Calculated properties

| Formula | Symmetry | Method | Result |
|---|---|---|---|
| ScNbO4 | I41/a | r²SCAN | S<sub>vib</sub> at 50 K 6.6 J/(mol K); S<sub>vib</sub> at 100 K 25.8 J/(mol K); S<sub>vib</sub> at 200 K 70.8 J/(mol K); S<sub>vib</sub> at 298 K 111.0 J/(mol K); S<sub>vib</sub> at 600 K 199.2 J/(mol K); S<sub>vib</sub> at 1000 K 271.8 J/(mol K) |
| SiF4 | I-43m | r2SCAN+rVV10 | S<sub>vib</sub> at 50 K 21.5 J/(mol K); S<sub>vib</sub> at 100 K 51.0 J/(mol K); S<sub>vib</sub> at 200 K 96.0 J/(mol K); S<sub>vib</sub> at 298 K 129.5 J/(mol K); S<sub>vib</sub> at 600 K 200.5 J/(mol K); S<sub>vib</sub> at 1000 K 259.5 J/(mol K) |
| RbZn<sub>4</sub>P<sub>3</sub> | #123 | r²SCAN | S<sub>vib</sub> at 50 K 41.6 J/(mol K); S<sub>vib</sub> at 100 K 111.2 J/(mol K); S<sub>vib</sub> at 200 K 217.6 J/(mol K); S<sub>vib</sub> at 298 K 289.6 J/(mol K); S<sub>vib</sub> at 600 K 424.0 J/(mol K); S<sub>vib</sub> at 1000 K 524.8 J/(mol K) |
| Ba5Sb4 | Cmce | r2SCAN+rVV10 | S<sub>vib</sub> at 50 K 96.3 J/(mol K); S<sub>vib</sub> at 100 K 218.7 J/(mol K); S<sub>vib</sub> at 200 K 363.6 J/(mol K); S<sub>vib</sub> at 298 K 451.8 J/(mol K); S<sub>vib</sub> at 600 K 607.5 J/(mol K); S<sub>vib</sub> at 1000 K 721.8 J/(mol K) |
| Na<sub>2</sub>BaCoV<sub>2</sub>O<sub>8</sub> | #147 | r2SCAN+U | S<sub>vib</sub> at 50 K 29 J/(mol K); S<sub>vib</sub> at 100 K 97 J/(mol K); S<sub>vib</sub> at 200 K 225 J/(mol K); S<sub>vib</sub> at 298 K 326 J/(mol K); S<sub>vib</sub> at 600 K 536 J/(mol K); S<sub>vib</sub> at 1000 K 706 J/(mol K) |
| C<sub>5</sub>H<sub>6</sub>LiN<sub>3</sub>O<sub>3</sub> | #14 | r2SCAN+rVV10 | S<sub>vib</sub> at 50 K 16 J/(mol K); S<sub>vib</sub> at 100 K 54 J/(mol K); S<sub>vib</sub> at 200 K 126 J/(mol K); S<sub>vib</sub> at 298 K 193 J/(mol K); S<sub>vib</sub> at 600 K 365 J/(mol K); S<sub>vib</sub> at 1000 K 535 J/(mol K) |
| CsAuS<sub>3</sub> | #15 | r2SCAN+rVV10 | S<sub>vib</sub> at 50 K 47.5 J/(mol K); S<sub>vib</sub> at 100 K 95.0 J/(mol K); S<sub>vib</sub> at 200 K 160.5 J/(mol K); S<sub>vib</sub> at 298 K 204.5 J/(mol K); S<sub>vib</sub> at 600 K 287.5 J/(mol K); S<sub>vib</sub> at 1000 K 350.5 J/(mol K) |
| Ti<sub>3</sub>VC<sub>4</sub> | #65 | r²SCAN | S<sub>vib</sub> at 100 K 14.4 J/(mol K); S<sub>vib</sub> at 200 K 58.4 J/(mol K); S<sub>vib</sub> at 298 K 104.8 J/(mol K); S<sub>vib</sub> at 600 K 217.6 J/(mol K); S<sub>vib</sub> at 1000 K 312.8 J/(mol K) |